Simulation summary

Zn0.9375Cd0.0625S0.5625Se0.4375/germanium interface, pseudomorphic on Ge(110) / HSE06+SOC / valence band lineup (first layer measured from the second layer): -1.757 eV / theoretical energy gap of the first layer: 2.433 eV / theoretical energy gap of the second layer: 0.716 eV
orthorhombic lanthanum yttrium oxide (110)/trigonal BaMg2As2(0001) heterointerface / r²SCAN+rVV10 with HSE06 band edges / valence band lineup (film measured from the substrate): -2.57 eV / conduction band lineup (film measured from the substrate): 2.21 eV
K2AgP (Cmcm, No. 63), conduction electrons / r²SCAN+SOC / thermopower at 600 K for a doping level of 1e+18 cm⁻³: -498 μV K⁻¹ / thermopower at 600 K for a doping level of 1e+19 cm⁻³: -303 μV K⁻¹ / thermopower at 600 K for a doping level of 1e+20 cm⁻³: -132 μV K⁻¹ / thermopower at 600 K for a doping level of 1e+21 cm⁻³: -58 μV K⁻¹
Sr2Sn3O8 (C2/m, No. 12) / r²SCAN / electronic contribution to the dielectric constant: 3.41 / ε0 − ε∞: 5.42 / refractive index n: 1.85 / double refraction: 0.121 / normal-incidence reflectivity from ε∞: 0.089 / αe: 20.7 Å³ per formula unit